Calculated properties

Cs2Hg3Br8 in C2/m was studied in r2SCAN+rVV10, where its E_above_hull equals 43 meV atom⁻¹, its E_coh equals 2.20 eV atom⁻¹, its D_calc equals 4.94 g/cm^3 and its DFT+SOC formation energy equals -0.993 eV atom⁻¹.

BaHfSi3O9 in P-6c2 was studied in r2SCAN, where its E_above_hull equals 0.0 meV atom⁻¹, its E_coh equals 6.74 eV atom⁻¹, its D_calc equals 4.54 g/cm^3 and its DFT+SOC formation energy equals -3.312 eV atom⁻¹.